Sc3Ag2 (P4/mmm); r2SCAN; Bader partial charge averaged over Sc sites 1.15 e; Bader partial charge averaged over Ag sites -1.62 e
CaPb3Cl4F4 (P4mm, No. 99); r2SCAN + SOC; spin-orbit-induced spin splitting in the valence band 2 meV; magnitude of the conduction-band spin splitting 0.00 meV; CB spin-splitting coefficient α 0.05 eV Å